Simulation summary

Calculations on HfTa2 (P63/mmc) with DFT-r2SCAN yield a PDOS(EF) of hafnium 5d orbitals per eV per atom of Hf of 1.95 and a PDOS(EF) of tantalum 5d orbitals per eV per atom of Ta of 1.16.

Calculations on Ca2RhIrGe4 (Amm2) with DFT-r2SCAN yield a PDOS(EF) of calcium 3d orbitals per eV per atom of Ca of 0.26, a PDOS(EF) of rhodium 4d orbitals per eV per atom of Rh of 0.45, a PDOS(EF) of iridium 5d orbitals per eV per atom of Ir of 0.47, a PDOS(EF) of germanium 4s orbitals per eV per atom of Ge of 0.065 and a PDOS(EF) of germanium 4p orbitals per eV per atom of Ge of 0.32.

With DFT-r2SCAN, we obtain for Nb4V3Rh (P4/mmm) a PDOS(EF) of niobium 4d orbitals per eV per atom of Nb of 0.59, a PDOS(EF) of vanadium 3d orbitals per eV per atom of V of 1.12 and a PDOS(EF) of rhodium 4d orbitals per eV per atom of Rh of 0.30.

Calculations on HfRu4Ga3 (Pmmm) with DFT-r2SCAN yield a PDOS(EF) of hafnium 5d orbitals per eV per atom of Hf of 0.16, a PDOS(EF) of ruthenium 4d orbitals per eV per atom of Ru of 1.23, a PDOS(EF) of gallium 4s orbitals per eV per atom of Ga of 0.016 and a PDOS(EF) of gallium 4p orbitals per eV per atom of Ga of 0.15.

With DFT-r2SCAN, we obtain for LaRh3 (P6_3/mmc) a PDOS(EF) of lanthanum 5d orbitals per eV per atom of La of 0.31, a PDOS(EF) of lanthanum 4f orbitals per eV per atom of La of 0.053 and a PDOS(EF) of rhodium 4d orbitals per eV per atom of Rh of 0.91.

With DFT-r2SCAN, we obtain for CoIr6B3 (P2_1/m) a PDOS(EF) of cobalt 3d orbitals per eV per atom of Co of 0.57, a PDOS(EF) of iridium 5d orbitals per eV per atom of Ir of 0.52 and a PDOS(EF) of boron 2p orbitals per eV per atom of B of 0.075.

With DFT-r2SCAN, we obtain for Y6Ni2Zn (Immm) a PDOS(EF) of yttrium 4d orbitals per eV per atom of Y of 0.91, a PDOS(EF) of nickel 3d orbitals per eV per atom of Ni of 0.35 and a PDOS(EF) of zinc 3d orbitals per eV per atom of Zn of 0.013.

Calculations on Zr4IrGa (P4/mcc) with DFT-r2SCAN yield a PDOS(EF) of zirconium 4d orbitals per eV per atom of Zr of 1.23, a PDOS(EF) of iridium 5d orbitals per eV per atom of Ir of 0.42, a PDOS(EF) of gallium 4s orbitals per eV per atom of Ga of 0.028 and a PDOS(EF) of gallium 4p orbitals per eV per atom of Ga of 0.47.

Calculations on InSn3Se6 (P2_1/m) with r2SCAN+rVV10 yield a PDOS(EF) of indium 5s orbitals per eV per atom of In of 0.12, a PDOS(EF) of indium 5p orbitals per eV per atom of In of 0.043, a PDOS(EF) of tin 5s orbitals per eV per atom of Sn of 0.069, a PDOS(EF) of tin 5p orbitals per eV per atom of Sn of 0.034 and a PDOS(EF) of selenium 4p orbitals per eV per atom of Se of 0.092.

Calculations on FeCo2Pt5 (Pbam) with DFT-r2SCAN yield a PDOS(EF) of iron 3d orbitals per eV per atom of Fe of 0.67, a PDOS(EF) of cobalt 3d orbitals per eV per atom of Co of 0.71 and a PDOS(EF) of platinum 5d orbitals per eV per atom of Pt of 0.42.

Calculations on Zr2Ir3Ge (R-3m) with DFT-r2SCAN yield a PDOS(EF) of zirconium 4d orbitals per eV per atom of Zr of 0.58, a PDOS(EF) of iridium 5d orbitals per eV per atom of Ir of 0.33, a PDOS(EF) of germanium 4s orbitals per eV per atom of Ge of 0.042 and a PDOS(EF) of germanium 4p orbitals per eV per atom of Ge of 0.21.

With DFT-r2SCAN, we obtain for CaPd2Au3 (P6/mmm) a PDOS(EF) of calcium 3d orbitals per eV per atom of Ca of 0.12, a PDOS(EF) of palladium 4d orbitals per eV per atom of Pd of 0.17 and a PDOS(EF) of gold 5d orbitals per eV per atom of Au of 0.077.

Calculations on TaNi3Pd2 (Cmmm) with DFT-r2SCAN yield a PDOS(EF) of tantalum 5d orbitals per eV per atom of Ta of 0.46, a PDOS(EF) of nickel 3d orbitals per eV per atom of Ni of 0.50 and a PDOS(EF) of palladium 4d orbitals per eV per atom of Pd of 0.29.

Calculations on Pd2AgAl (P4/mmm) with DFT-r2SCAN yield a PDOS(EF) of palladium 4d orbitals per eV per atom of Pd of 0.20, a PDOS(EF) of silver 4d orbitals per eV per atom of Ag of 0.047 and a PDOS(EF) of aluminum 3p orbitals per eV per atom of Al of 0.36.

Calculations on FeRh2Ir9 (P4/mmm) with DFT-r2SCAN yield a PDOS(EF) of iron 3d orbitals per eV per atom of Fe of 0.46, a PDOS(EF) of rhodium 4d orbitals per eV per atom of Rh of 0.88 and a PDOS(EF) of iridium 5d orbitals per eV per atom of Ir of 0.86.

With DFT-r2SCAN, we obtain for IrGaSn (I4/mmm) a PDOS(EF) of iridium 5d orbitals per eV per atom of Ir of 0.43, a PDOS(EF) of gallium 4s orbitals per eV per atom of Ga of 0.068, a PDOS(EF) of gallium 4p orbitals per eV per atom of Ga of 0.18, a PDOS(EF) of tin 5s orbitals per eV per atom of Sn of 0.15 and a PDOS(EF) of tin 5p orbitals per eV per atom of Sn of 0.15.

With DFT-r2SCAN, we obtain for TaMoCo6 (Pmm2) a PDOS(EF) of tantalum 5d orbitals per eV per atom of Ta of 0.33, a PDOS(EF) of molybdenum 4d orbitals per eV per atom of Mo of 0.53 and a PDOS(EF) of cobalt 3d orbitals per eV per atom of Co of 0.47.

Calculations on TiPd2Pt (Cmcm) with DFT-r2SCAN yield a PDOS(EF) of titanium 3d orbitals per eV per atom of Ti of 0.37, a PDOS(EF) of palladium 4d orbitals per eV per atom of Pd of 0.17 and a PDOS(EF) of platinum 5d orbitals per eV per atom of Pt of 0.13.

Calculations on Sn5Sb (P6/mmm) with DFT-r2SCAN yield a PDOS(EF) of tin 5s orbitals per eV per atom of Sn of 0.080, a PDOS(EF) of tin 5p orbitals per eV per atom of Sn of 0.35, a PDOS(EF) of antimony 5s orbitals per eV per atom of Sb of 0.051 and a PDOS(EF) of antimony 5p orbitals per eV per atom of Sb of 0.37.

With DFT-r2SCAN, we obtain for Ba6IrPd2 (Pnnm) a PDOS(EF) of barium 5d orbitals per eV per atom of Ba of 0.62, a PDOS(EF) of iridium 5d orbitals per eV per atom of Ir of 0.097 and a PDOS(EF) of palladium 4d orbitals per eV per atom of Pd of 0.033.

Calculations on VCr2Ge (Ama2) with DFT-r2SCAN yield a PDOS(EF) of vanadium 3d orbitals per eV per atom of V of 0.61, a PDOS(EF) of chromium 3d orbitals per eV per atom of Cr of 0.63, a PDOS(EF) of germanium 4s orbitals per eV per atom of Ge of 0.011 and a PDOS(EF) of germanium 4p orbitals per eV per atom of Ge of 0.079.

With DFT-r2SCAN, we obtain for Zr3CoB7 (Cmcm) a PDOS(EF) of zirconium 4d orbitals per eV per atom of Zr of 0.42, a PDOS(EF) of cobalt 3d orbitals per eV per atom of Co of 0.99 and a PDOS(EF) of boron 2p orbitals per eV per atom of B of 0.10.

With r2SCAN+rVV10, we obtain for SrZnSb2 (I4/mmm) a PDOS(EF) of strontium 4d orbitals per eV per atom of Sr of 0.13, a PDOS(EF) of zinc 3d orbitals per eV per atom of Zn of 0.001, a PDOS(EF) of antimony 5s orbitals per eV per atom of Sb of 0.012 and a PDOS(EF) of antimony 5p orbitals per eV per atom of Sb of 0.16.

Calculations on Sc3CuAu2 (P4/mmm) with DFT-r2SCAN yield a PDOS(EF) of scandium 3d orbitals per eV per atom of Sc of 0.74, a PDOS(EF) of copper 3d orbitals per eV per atom of Cu of 0.10 and a PDOS(EF) of gold 5d orbitals per eV per atom of Au of 0.089.